Computed values

C2H4N2S2 (space group P2_1/c, monoclinic), pressurized to 2 GPa by HSE06+D3(BJ) → average volume per atom 11 A^3/atom